Computed values

| compound | space group | case | theory | remark | result |
|---|---|---|---|---|---|
| Sc2Au2Sn | P4/mbm | - | r2SCAN | - | ω_p 4.09 eV; Fermi velocity v_F (rms) 6.25 ×10⁵ m/s; electrical resistivity times electron MFP 18.8 ×10⁻¹⁶ Ω m²; ω_p,min 2.71 eV; maximum Drude plasma frequency 5.96 eV; ρλ product along the best axis 8.80 ×10⁻¹⁶ Ω m² |
| CaIrO3-type MgSiO₃ | - | +1.2% uniaxial strain along [100] | AK13 | - | conduction-band effective mass 0.44 m_e |
| NaCuZr2F11 | P-1 | - | r²SCAN+U | - | Cu 3d electron count per atom (filled states) 9.1; normalized first moment of the occupied Cu 3d projected density of states about the VBM -2.47 eV; Zr 4d electron count per atom (filled states) 1.5; normalized first moment of the occupied Zr 4d projected density of states about the VBM -3.74 eV; F 2p electron count per atom (filled states) 5.6; normalized first moment of the occupied F 2p projected density of states about the VBM -2.62 eV |
| hexagonal BaMnO₃ | P6₃mc | - | revPBE | - | maximum Gamma-point phonon wavenumber with the LO-TO correction 639 1/cm |
| triclinic Tl₂U₃O₈(IO₃)₄ | P1̄ | - | r2SCAN | - | enthalpy of formation -1.62 eV atom⁻¹ |
| tetragonal Ba₂Pt₄Ga₃Si | P4̄m2 | - | r2SCAN | elastically unstable | stiffness matrix element C11 137 GPa; stiffness matrix element C12 68.7 GPa; stiffness matrix element C13 75.0 GPa; stiffness matrix element C33 112 GPa; stiffness matrix element C44 36.8 GPa; stiffness matrix element C66 -3.9 GPa |
| orthorhombic Bi₂SbSe₄ | Imma | - | LDA | - | volume per atom 28.3 A^3/atom |
| monoclinic Sn₈Sb₄Te₃ | C2/m | - | r²SCAN+rVV10 | - | Sb 5p electron count per atom (filled states) 3.4; band center ε_5p − E_F of occupied Sb states -3.03 eV; Te 5s electron count per atom (filled states) 1.8; band center ε_5s − E_F of occupied Te states -11.72 eV; Te 5p electron count per atom (filled states) 4.2; band center ε_5p − E_F of occupied Te states -3.35 eV |
| trigonal SnP₂O₆F₂ | P3̄ | two-dimensional (2D) nanosheet, 2 layers | r2SCAN | - | valence band maximum below the vacuum level 8.99 eV |
| trigonal KCeCoF₆ | P3̄1c | - | r²SCAN+U | - | enthalpy of formation -3.35 eV atom⁻¹ |
| tetragonal KBaSeBr | P4/mmm | - | LDA | - | volume per atom 33.4 A^3/atom |
| trigonal Cr₃SeBr₇ | P3m1 | - | r²SCAN+U+rVV10 | - | avg. spin mag. moment per Cr (own + induced) 3 Bohr magnetons |
| hexagonal NiHf₂GeTe₅ | P6₃/mmc | - | r²SCAN+rVV10 | - | enthalpy of formation -0.38 eV atom⁻¹ |
| orthorhombic Cm₄Rh₃Cu | Pmm2 | - | r2SCAN | - | enthalpy of formation -0.63 eV atom⁻¹ |
| orthorhombic Al₅PAs₃Sb | Imm2 | - | GFN1-xTB (tight binding) | - | lowest q = 0 optical phonon frequency ν_opt (minus sign if imaginary) -29.26 1/cm |
| tetragonal EuCuOSe | P4/nmm | (001)-oriented surface, top layer Eu, then 2 O | r2SCAN | - | work function φ 2.58 eV |
| Sn2Te5 | C2/m | - | SevenNet-l3i5 (machine-learned potential) | - | enthalpy of formation -0.12 eV atom⁻¹ |
| PuSI | Pmmn | - | r²SCAN+rVV10 | - | net spin moment 1.67 Bohr magnetons per atom |
| hexagonal LaCdTl | P6₃/mmc | - | r2SCAN | - | position of the reflectivity dip 420 nm; reflectance R(λ_dip) 42 % |
| triclinic C₁₃H₁₇N₃OS | P1̄ | - | r²SCAN+rVV10 | - | C–H nearest-neighbor distance 1.08 angstrom; C–N nearest-neighbor distance 1.32 angstrom; C–O nearest-neighbor distance 1.42 angstrom; C–S nearest-neighbor distance 1.74 angstrom |
| orthorhombic MoO₃ | Pna2₁ | Hᵢ center, in the growth that favours it most | r²SCAN with HSE06 band edges | - | formation energy at the VBM for charge state +1 -2.16 eV; formation energy at the VBM for charge state 0 0.90 eV |
| rhombohedral Ag₃BiTe₃ | R3̄ | - | r²SCAN+rVV10 | - | modulus of rigidity 15 GPa; modulus of elasticity in tension 40 GPa |
| tetragonal YCu₉Si₂ | I4₁/amd | - | r2SCAN | - | volume-normalized absorption cross section of a small nanosphere in water (400–700 nm) 19 μm²/μm³; volume-normalized absorption cross section of a small nanosphere in water (700–1350 nm) 5.2 μm²/μm³ |
| rhombohedral NiCl₃ | R3̄c | - | HSE06 | - | largest local magnetic moment (spin contribution) 1.220 Bohr magnetons |
| monoclinic CuV₂O₆ | P2₁/c | (011)-oriented surface | r2SCAN | - | surface energy γ 0.48 J/m2 |
| orthorhombic Ba₃AlP₃ | Cmce | - | r²SCAN+rVV10 | - | b-axis hole effective mass 0.63 m_e; m*_h,∥c 0.88 m_e; hole mass along the a-axis 4.2 m_e |
| trigonal LiPtIO₆ | P3̄1c | - | r²SCAN shifted to the HSE06 gap | - | ordinary-ray index of refraction at a wavelength of 589 nm 2.32; refractive index n_c at 589 nm 2.00 |
| tetragonal In₂Y₆Ga₃Si | I4mm | - | r2SCAN | - | lowest q = 0 optical phonon frequency ν_opt (minus sign if imaginary) 59.59 1/cm |
| Na3Bi2UTe6 | C2/m | - | r²SCAN+rVV10 | - | separation of the two highest valence bands in the VBM spin channel 0.03 eV |
| orthorhombic Hf₃AlN | Cmcm | - | r2SCAN | - | mean α_L (100 K) 4.0 ×10⁻⁶ K⁻¹; mean α_L (200 K) 6.0 ×10⁻⁶ K⁻¹; mean α_L (300 K) 6.8 ×10⁻⁶ K⁻¹; mean α_L (400 K) 7.3 ×10⁻⁶ K⁻¹; mean α_L (500 K) 7.5 ×10⁻⁶ K⁻¹; mean α_L (700 K) 7.7 ×10⁻⁶ K⁻¹ |
| monoclinic MgAgSe₂O₆ | C2/m | - | SevenNet-l3i5 (machine-learned potential) | - | enthalpy of formation -1.03 eV atom⁻¹ |
| La2Ir4GaSi3 | P-4m2 | - | r2SCAN | - | modulus of rigidity 59.2 GPa; modulus of elasticity in tension 159 GPa; Poisson ratio 0.35; D_calc 11.2 g/cm^3; inverse volume compressibility 172 GPa; A^U 0.27 |